Calculated properties

Ga$_{6}$HfTa in P4/mmm, no. 123 / r²SCAN / plasma frequency: 3.60 eV / v$_{F}$,rms: 7.22 ×10⁵ m/s / λ × ρ$_{0}$: 28.6 ×10⁻¹⁶ Ω m² / minimum plasma frequency: 3.22 eV / plasma frequency along the direction where it is highest: 3.77 eV / resistivity × MFP along the best axis: 26.1 ×10⁻¹⁶ Ω m²
Ag$_{10}$Ga$_{2}$Sr in Fmmm, no. 69 / r²SCAN / plasma frequency: 5.29 eV / v$_{F}$,rms: 8.52 ×10⁵ m/s / λ × ρ$_{0}$: 15.7 ×10⁻¹⁶ Ω m² / minimum plasma frequency: 4.82 eV / plasma frequency along the direction where it is highest: 5.55 eV / resistivity × MFP along the best axis: 14.2 ×10⁻¹⁶ Ω m²
CaAg8Bi3 in P3m1 / r²SCAN / plasma frequency: 2.99 eV / v$_{F}$,rms: 5.32 ×10⁵ m/s / λ × ρ$_{0}$: 30.8 ×10⁻¹⁶ Ω m² / minimum plasma frequency: 2.59 eV / plasma frequency along the direction where it is highest: 3.17 eV / resistivity × MFP along the best axis: 27.5 ×10⁻¹⁶ Ω m²
MgPd$_{4}$Sc$_{2}$Sn in R$\bar{3}$m, no. 166 / r²SCAN / plasma frequency: 4.24 eV / v$_{F}$,rms: 5.72 ×10⁵ m/s / λ × ρ$_{0}$: 16.4 ×10⁻¹⁶ Ω m² / minimum plasma frequency: 3.59 eV / plasma frequency along the direction where it is highest: 4.53 eV / resistivity × MFP along the best axis: 14.4 ×10⁻¹⁶ Ω m²
Au$_{3}$MgY$_{2}$ in P$\bar{3}$m1, no. 164 / r²SCAN / plasma frequency: 4.10 eV / v$_{F}$,rms: 5.46 ×10⁵ m/s / λ × ρ$_{0}$: 17.0 ×10⁻¹⁶ Ω m² / minimum plasma frequency: 4.02 eV / plasma frequency along the direction where it is highest: 4.14 eV / resistivity × MFP along the best axis: 16.6 ×10⁻¹⁶ Ω m²
Ba3Gd2O7 in I4/mmm / r²SCAN / plasma frequency: 2.61 eV / v$_{F}$,rms: 6.58 ×10⁵ m/s / λ × ρ$_{0}$: 47.3 ×10⁻¹⁶ Ω m² / minimum plasma frequency: 0.04 eV / plasma frequency along the direction where it is highest: 3.20 eV / resistivity × MFP along the best axis: 31.5 ×10⁻¹⁶ Ω m²
Ca$_{3}$Ir$_{4}$Sn$_{4}$ in I$\bar{4}$3m, no. 217 / r²SCAN / plasma frequency: 2.12 eV / v$_{F}$,rms: 2.32 ×10⁵ m/s / λ × ρ$_{0}$: 30.2 ×10⁻¹⁶ Ω m²
IrRhScTi in F$\bar{4}$3m, no. 216 / r²SCAN / plasma frequency: 4.60 eV / v$_{F}$,rms: 4.11 ×10⁵ m/s / λ × ρ$_{0}$: 9.91 ×10⁻¹⁶ Ω m²